r2SCAN meta-GGA predicts that SnPtTe in P2<sub>1</sub>3, #198 has a valence-band separation E<sub>v1</sub> − E<sub>v2</sub> of 0.44 eV.
r2SCAN+rVV10 gives Cd<sub>4</sub>RbP<sub>3</sub> in R-3m, #166 a valence-band separation E<sub>v1</sub> − E<sub>v2</sub> of 0.00 eV.
r2SCAN meta-GGA predicts that MgBiF<sub>5</sub> in C2/c, #15 has a valence-band separation E<sub>v1</sub> − E<sub>v2</sub> of 0.24 eV.
r2SCAN+rVV10 predicts that In<sub>2</sub>LiNaI<sub>4</sub> in P2/m, #10 has a valence-band separation E<sub>v1</sub> − E<sub>v2</sub> of 0.81 eV.